DFT results

Calculations on Pd$_6$SiAs$_2$ (P$\bar{6}$2m) with linear response in PBEsol yield a λ of 0.46.
With PBE+D3(BJ), we obtain for ordered W$_{0.5}$Mo$_{0.5}$STe (P3m1) (+4.5% (0001) biaxial strain, out-of-plane dimension fixed) a lowest Γ-point phonon frequency excluding acoustic modes (imaginary reported as negative) of 25.22 cm^-1.